First-principles data

ZnHfN₂ (P3m1), hole transport by r2SCAN+SOC -> largest ratio of power factor to scattering time at room temperature 8.4 ×10¹⁰ W/(m K² s), largest ratio of power factor to scattering time at 600 K 32 ×10¹⁰ W/(m K² s), largest ratio of power factor to scattering time at 900 K 67 ×10¹⁰ W/(m K² s)
Pnma LaYO3(100) on R32 Ga7Te10(01-12) by r2SCAN+rVV10 -> ideal work of separation 0.79 J/m², minimum distance across the interface d_min 1.83 Å, interface dipole Δ -0.62 eV
Hf₂Pd₂GaBi (I4̄2d) by DFT-r2SCAN -> heat of formation -0.62 eV atom⁻¹
Sr(VO)₂(PO₄)₂ (Fdd2) by r2SCAN+U -> distance between the nearest phosphorus and oxygen atoms 1.54 Å, distance between the nearest vanadium and oxygen atoms 1.62 Å, distance between the nearest strontium and oxygen atoms 2.46 Å
DyCoSn (Pnma) by DFT-r2SCAN -> heat of formation -0.51 eV atom⁻¹
ZrTi₂Ir₂In₃ (Amm2) by DFT-r2SCAN -> partial DOS of Zr 4d states at EF per eV and Zr atom 0.44, partial DOS of Ti 3d states at EF per eV and Ti atom 0.46, partial DOS of Ir 5d states at EF per eV and Ir atom 0.12, partial DOS of In 5s states at EF per eV and In atom 0.015, partial DOS of In 5p states at EF per eV and In atom 0.12
Na₂Li(NH₂)₃ (P4₂/m), Li_Na defect, Wyckoff 2a, (x, y, z) = (0, 0, 0), μi fixed by the compound's decomposition products by r2SCAN with HSE06 band edges (remark: further charges may be stable) -> ΔEf(q = 0) with the Fermi energy at the VBM 0.38 eV
AgCuZnSiTe₄ (I4̄) by r2SCAN+rVV10 -> distance between the nearest copper and tellurium atoms 2.55 Å, distance between the nearest silicon and tellurium atoms 2.55 Å, distance between the nearest zinc and tellurium atoms 2.68 Å, distance between the nearest silver and tellurium atoms 2.72 Å
Tl₂WCl₆ (I4/mmm) by r2SCAN+U+rVV10 -> density-of-states mass of conduction electrons 2.1 m_0, Nc at room temperature 7.4e+19 per cm³, energy separation to the next conduction band of the same spin 0.97 eV, valence-band hole effective mass 2.5 m_0, mh* (DOS) 4.2 m_0, 300 K effective density of valence-band states NV 2.1e+20 per cm³
Ba₂IrO₃ (Immm) by PBEsol+SOC -> ρ (I ∥ a) at room temperature 5.4 μΩ cm, b-axis resistivity at room temperature 460 μΩ cm, c-axis resistivity at room temperature 2200 μΩ cm
Ba₂NCl (R3̄m) by PET-OMAD-S (machine-learned potential) -> lowest optical phonon frequency at Γ (imaginary shown as negative) 63.84 cm⁻¹
Heusler Ru2MnSi (Fm-3m) by DFT (LDA) -> heat of formation -0.39 eV atom⁻¹
NiAu (P4/nmm) by DFT-PBEsol (remark: doubtful) -> spin polarization around the Fermi energy -60.15 %
C₁₃H₁₀BF₂N₃ (Cc) by DFT-HSE06 -> calculated band gap 2.35 eV
CsNa₂Bi (P3̄m1), neutral V_Bi defect, 32-atom cell, chemical potentials of the pure elements by r2SCAN+SOC (remark: doubtful: it includes the strain energy of another functional's geometry) -> E_f 3.01 eV
Ge2O3 (P21/c) by DFT-PBEsol -> heat of formation -1.43 eV atom⁻¹